Hf2TaVC4 (I4/mmm) | PBEsol+DMFT | electronic specific heat coefficient C$_{el}$/T 9.968 mJ/(mol K²)
WTi2C2Si (P63/mmc) | PBEsol+DMFT | electronic specific heat coefficient C$_{el}$/T 6.174 mJ/(mol K²)
CoRuSi (P4/nmm), +3% biaxial strain parallel to (001) | PBEsol+DMFT | electronic specific heat coefficient C$_{el}$/T 14.814 mJ/(mol K²)
Ga$_{3}$Nb$_{2}$ (Cmcm) | PBEsol+DMFT | electronic specific heat coefficient C$_{el}$/T 5.795 mJ/(mol K²)